First-principles data

Calculations on Li₂Al₂SeSCl₄ (P-1) with r²SCAN+rVV10 yield a unit cell volume (Z = 2) of 433.6 Å³.
Calculations on MgZn3Si4N8 (P1) with PET-MAD-S 1.6 (machine-learned potential) yield a cell volume V of 165.8 Å³, a number of formula units Z of 1 and a volume per atom of 10.36 Å³.
Calculations on Ca₃Ag₂Zn₂P₄ (P-3m1) with HSE yield a unit cell volume (11 atoms) of 225.1 Å³ and a volume per atom of 20.46 Å³.
With r²SCAN, we obtain for Sr₂MgPd₄Ge₃ (P-4m2) a unit-cell volume of 201.0 Å³ and a number of atoms in the cell of 10.
Calculations on Zr₂N₂Te (Immm) with r²SCAN yield a volume of the conventional unit cell of 196.6 Å³, a number of formula units Z of 2 and a volume per atom of 19.66 Å³.
Calculations on ilmenite-type LiTaO₃ with GGA-PBEsol yield a unit cell volume (hexagonal axes, Z = 6) of 334.0 Å³.
Calculations on Ta₈CoNi₃ (P422) with PET-OMat-S (machine-learned potential) yield a cell volume V of 187.1 Å³ and a number of formula units Z of 1.
Calculations on Cd₂AsBr (P3m1) with GGA-PBEsol yield a volume of the unit cell (Z = 1) of 121.2 Å³.
With r²SCAN, we obtain for RbAuO2 (Cmcm) a unit-cell volume of 346.9 Å³, a number of atoms in the cell of 16 and a volume per atom of 21.68 Å³.
Calculations on AlWO4 (C2/m) with HSE yield a volume of the conventional unit cell of 236.2 Å³ and a number of atoms in the cell of 24.
Calculations on K2MnCl2F2 (I4/mmm) with r²SCAN+U yield a cell volume of 288.1 Å³ and a number of formula units Z of 2.
Calculations on Li₂TaNbO₆ (C2) with GGA-PBE yield a unit cell volume of 250.8 Å³ and a number of atoms in the cell of 20.
Calculations on CrNbSe₄S (P2₁/m) with r²SCAN+rVV10 yield a unit cell volume (Z = 2) of 293.7 Å³.
Calculations on ZrSnTe₄ (P-3m1) with PBE+D3(BJ) yield a volume of the conventional unit cell of 179.5 Å³, a number of atoms in the cell of 6 and a volume per atom of 29.91 Å³.
With GGA-PBEsol, we obtain for Sc₂CuAgTe₄ (Ima2) a cell volume (Z = 4) of 789.0 Å³.
Calculations on Hf₄NiSn (P4/mcc) with SevenNet-0 (machine-learned potential) yield a unit cell volume of 245.8 Å³ and a number of atoms in the cell of 12.
Calculations on antiperovskite Mg₃BiN with r²SCAN+rVV10 yield a volume of the conventional unit cell (5 atoms) of 84.25 Å³.
With MACE-MPA-0+D3(BJ) (machine-learned potential), we obtain for c-HfO₂ a unit-cell volume (12 atoms) of 128.6 Å³ and a volume per atom of 10.72 Å³.
With r²SCAN, we obtain for Pt₂GeSi₂ (P2₁/m) a conventional cell volume (10 atoms) of 170.9 Å³ and a volume per atom of 17.09 Å³.
Calculations on ZrTiS₄ (P2₁/m) with GGA-PBE yield a unit cell volume of 230.7 Å³ and a number of atoms in the cell of 12.
With r²SCAN, we obtain for Ce2Ta3Nb3S12 (P-62m) a cell volume of 416.4 Å³ and a number of formula units Z of 1.
With DFT-LDA, we obtain for GaAlN₂ (P3m1) a volume of the conventional unit cell of 42.82 Å³ and a number of formula units Z of 1.
Calculations on ZrFeIr (Imma) with r²SCAN yield a conventional cell volume of 190.6 Å³ and a number of formula units Z of 4.
Calculations on Sr5Ga2P6 (Pbam) with r²SCAN+rVV10 yield a volume of the unit cell of 647.4 Å³, a number of atoms in the cell of 26 and a volume per atom of 24.90 Å³.
Calculations on Y2AgHgGa4Al2 (C222) with HSE12 yield a cell volume (20 atoms) of 389.9 Å³ and a volume per atom of 19.50 Å³.
With MACE-MPA-0+D3(BJ) (machine-learned potential), we obtain for SbAsO₃ (P2₁/c) a volume of the conventional unit cell (20 atoms) of 329.1 Å³ and a volume per atom of 16.45 Å³.
Calculations on Th₂OsI₂ (R-3m) with r²SCAN+rVV10 yield a conventional cell volume (hexagonal axes) of 499.2 Å³, a number of formula units Z of 3 and a volume per atom of 33.28 Å³.
Calculations on ScMoGa₂ (Pmm2) with GGA-PBEsol yield a cell volume V of 66.99 Å³ and a number of formula units Z of 1.
With r²SCAN, we obtain for Mg₃₁Zn₈RuO₄₀ (P4/mmm) a unit-cell volume of 752.0 Å³, a number of formula units Z of 1 and a volume per atom of 9.400 Å³.
Calculations on M-YTaO4 (C2/c) with GGA-PBEsol yield a volume of the unit cell of 290.2 Å³ and a number of formula units Z of 4.
With r²SCAN+rVV10, we obtain for RbNaCeBr6 (P-31c) a cell volume of 674.8 Å³ and a number of formula units Z of 2.
Calculations on RbAlS2 (Immm) with DFT-LDA yield a unit cell volume (16 atoms) of 419.0 Å³.